Mg₃NbAu₄ (P4/mmm), (001) in-plane biaxial strain of +1% | PBEsol+DMFT | γ_el 9.104 mJ/(mol K²)
PdCoSb₄ (P2₁/c) | PBEsol+DMFT | γ_el 9.072 mJ/(mol K²)
MoPt2 (Immm), -2% uniaxial strain along [010] | PBEsol+DMFT | γ_el 4.758 mJ/(mol K²)
CaRuCoSi₂ (I4̄m2), (100) facet, 6.0 Å thick | PBEsol+DMFT (remark: doubtful: the k-mesh, or the interpolation on it, may be too coarse) | γ_el 17.815 mJ/(mol K²)
WCoCu (I4mm) | PBEsol+DMFT | γ_el 5.265 mJ/(mol K²)
Hf2Nb2SeS3Te4 (P1) | PBEsol+DMFT | γ_el 16.78 mJ/(mol K²)
Y₂Ru₆Al₃B (P6̄m2) | PBEsol+DMFT | γ_el 44.32 mJ/(mol K²)
Y₃Co₂Ga (P4/mmm), lattice parameters set to Sc₃Co₂Ga values | PBEsol+DMFT | γ_el 12.810 mJ/(mol K²)
CoWSb2 (P63/mmc) | PBEsol+DMFT | γ_el 6.748 mJ/(mol K²)
Pt₄CoRuCu₈ (P2/m) | PBEsol+DMFT | γ_el 54.53 mJ/(mol K²)
Sc₅PdGa₄ (P4/mmm) | PBEsol+DMFT | γ_el 9.29 mJ/(mol K²)
ZrPdIn₂ (Cmcm), (001) facet, 6.9 Å thick | PBEsol+DMFT | γ_el 8.916 mJ/(mol K²)
CoPt7Ge2 (Cm) | PBEsol+DMFT | γ_el 67.42 mJ/(mol K²)
K2NiF4-type distrontium ruthenate (Sr2RuO4), at p = 10 GPa | PBEsol+DMFT | γ_el 15.281 mJ/(mol K²) [experiment: Sr2RuO4 (K2NiF4 type, I4/mmm) at ambient pressure: Sommerfeld coefficient 38.01 mJ/(mol K²)]
ScCoPtAg (Pmmm) | PBEsol+DMFT | γ_el 39.184 mJ/(mol K²)
LaNi2Ga (P63/mmc) | PBEsol+DMFT | γ_el 8.752 mJ/(mol K²)